AgCd2AlS4 (space group C2) by hybrid DFT (HSE06) => unit cell volume 374.0 Å³, number of formula units Z 2
YLaB6C6 (space group R3m) by DFT-PBEsol => cell volume (hexagonal axes, Z = 3) 406.0 Å³, volume per atom 9.666 Å³
Cr(OH)Cl2 (space group C2/c) by r2SCAN+U => cell volume 678.8 Å³, number of formula units Z 8
ordered InSe0.75S0.25 (space group R3m) by PBE+D3(BJ) => unit cell volume (hexagonal axes, 24 atoms) 684.9 Å³
lanthanum oxide (La2O) (space group P4/mmm) by r2SCAN+rVV10 => unit cell volume (3 atoms) 68.16 Å³
Co-Pd-Pt-Ni compound CoPdPt6Ni6 (space group Cm) by DFT (r2SCAN) => volume of the unit cell (Z = 2) 373.6 Å³, volume per atom 13.34 Å³
Y-Ag-Au compound Y6Ag5Au (space group Cmmm) by DFT (r2SCAN) => unit cell volume 567.6 Å³, number of formula units Z 2, volume per atom 23.65 Å³
CoH (space group Fm-3m) by PET-OMat-S (machine-learned potential) => unit-cell volume 50.54 Å³, number of atoms in the cell 8, volume per atom 6.318 Å³